Simulation summary

crystal; symmetry; functional; result
tetragonal MgZrN2; I41/amd; r²SCAN; "conventional cell volume 183.0 Å³; number of atoms in the cell 16"
tetragonal Ga4BP5; I-4m2; GFN1-xTB (tight binding); volume of the unit cell (Z = 2) 406.3 Å³
n-decane (C10H22); -; HSE06+D3; unit-cell volume (32 atoms) 237.9 Å³
HfNb3O8; Immm; GGA-PBE; "volume of the unit cell 292.5 Å³; number of formula units Z 2; volume per atom 12.19 Å³"
tetragonal RuCu3Al4; P4/mmm; HSE; unit cell volume (Z = 1) 106.2 Å³
monoclinic In2GaAlAs4; Cm; GGA-PBE; "volume of the unit cell 423.1 Å³; number of atoms in the cell 16"
tetragonal CsHgIBr2; P4/mmm; GGA-PBE; "cell volume V 197.4 Å³; number of atoms in the cell 5"
trigonal CsSnSbBr6; P312; SCAN; "unit-cell volume 390.4 Å³; number of formula units Z 1"
rhombohedral HgZnSe2; R3m; HSE; "volume of the conventional unit cell (hexagonal axes) 629.6 Å³; number of formula units Z 6"
tetragonal Th3IrH4O4; P4/mbm; r2SCAN+rVV10; "unit cell volume (24 atoms) 301.7 Å³; volume per atom 12.57 Å³"
CsCl-type RuAl; -; LDA; "unit cell volume (2 atoms) 25.95 Å³; volume per atom 12.97 Å³"
Sc2TiCN2; P-3m1; r²SCAN; unit cell volume (6 atoms) 66.42 Å³
rhombohedral CoPd; R-3m; GGA-PBE; "cell volume (hexagonal axes) 80.66 Å³; number of atoms in the cell 6"
monoclinic KSbSe2; P2/c; GGA-PBE; volume of the conventional unit cell (16 atoms) 554.3 Å³
tetragonal MgIn15Bi4; P4/mmm; r2SCAN+rVV10; "cell volume 544.2 Å³; number of formula units Z 1"
PbF4; I4/mmm; r2SCAN+D3(BJ); unit-cell volume (Z = 2) 138.6 Å³
MoNb2N3; P63/mmc; r²SCAN; "cell volume V 125.4 Å³; number of formula units Z 2"
chalcopyrite AgInSe2; -; GGA-PBEsol; "unit cell volume 436.6 Å³; number of formula units Z 4"
orthorhombic YSn2Ge; Cmcm; r²SCAN; "unit cell volume (16 atoms) 393.8 Å³; volume per atom 24.61 Å³"
monoclinic Ag6In; C2/m; r²SCAN; "volume of the unit cell 250.6 Å³; number of atoms in the cell 14; volume per atom 17.90 Å³"
orthorhombic Ca2SnTe3; Immm; HSE; "cell volume V 391.8 Å³; number of atoms in the cell 12"
Fe3Al2Si3O12 garnet; -; rVV10; unit cell volume (160 atoms) 1584 Å³
hexagonal TaMoS4; P-6m2; rVV10; "unit cell volume 115.9 Å³; number of atoms in the cell 6"
monoclinic Mg3Tl2Ga3; C2/m; MACE-MPA-0 (machine-learned potential); "unit cell volume (16 atoms) 360.2 Å³; volume per atom 22.51 Å³"
tetragonal MgCoGe; P4/nmm; r²SCAN; unit cell volume (Z = 2) 90.96 Å³
tetragonal SrCaSn2O6; P4/mmm; r²SCAN; "cell volume 131.7 Å³; number of atoms in the cell 10"
hexagonal TbZnGe; P63/mmc; r²SCAN; "volume of the conventional unit cell (12 atoms) 241.9 Å³; volume per atom 20.16 Å³"
R8 Si; R-3; GGA-PBE; "conventional cell volume (hexagonal axes) 437.0 Å³; number of atoms in the cell 24; volume per atom 18.21 Å³"
BeO; F-43m; r2SCANh; "unit-cell volume (8 atoms) 54.32 Å³; volume per atom 6.790 Å³"
hexagonal CsCl; P63/mmc; HSE; "cell volume V 174.3 Å³; number of atoms in the cell 4"
monoclinic MnPdTe3; Pm; r2SCAN+rVV10; unit cell volume (5 atoms) 127.7 Å³
orthorhombic SrZn; Pnma; r²SCAN; unit cell volume (Z = 4) 251.6 Å³